Calculated properties

compound; symmetry; method; result
ZrTa2SnSe8; P2/m, no. 10; SCAN+rVV10; "unit cell volume (Z = 1) 296.1 Å³; volume per atom 24.67 Å³"
Mo2PtCu; P4mm, no. 99; r2SCAN; unit cell volume (Z = 1) 58.70 Å³
B2NP; P-4m2, no. 115; PET-OMat-S (machine-learned potential); unit cell volume (4 atoms) 35.08 Å³
1T-GeS2; P-3m1; rev-vdW-DF2; unit cell volume (Z = 1) 59.28 Å³
LaAg2In3; Immm, no. 71; r2SCAN; "unit cell volume (Z = 4) 586.1 Å³; volume per atom 24.42 Å³"
In2AgCu; P-6m2, no. 187; PET-OMat-S (machine-learned potential); "unit cell volume 79.08 Å³; number of atoms in the cell 4"
ScPdZn; Cmcm, no. 63; r2SCAN; "unit cell volume 204.8 Å³; number of formula units Z 4"
AuAg2Zn; I-4m2, no. 119; PET-OMat-S (machine-learned potential); unit cell volume (Z = 2) 136.5 Å³
cubic SrTiO3; -; LDA; "unit cell volume 57.66 Å³; number of atoms in the cell 5"
Zn3GaO4; I-42m, no. 121; r2SCAN; unit cell volume (Z = 2) 194.1 Å³
In3GaP3As; Pm, no. 6; r2SCAN; "unit cell volume (8 atoms) 199.4 Å³; volume per atom 24.93 Å³"
Ca4Sn3O10; I4/mmm, no. 139; HSE06; "unit cell volume 450.6 Å³; number of atoms in the cell 34"
Ag2CdSiSe2S2; C2; r2SCAN; "unit cell volume 381.8 Å³; number of formula units Z 2"
KRbCl2F2; Cmcm, no. 63; PBEsol; "unit cell volume 553.4 Å³; number of atoms in the cell 24"
Zn4InP5; P-3m1, no. 164; r2SCAN+rVV10; unit cell volume (10 atoms) 193.7 Å³
Bi4TeSe2; R-3m; r2SCAN+D4; "unit cell volume (hexagonal axes) 676.8 Å³; number of formula units Z 3"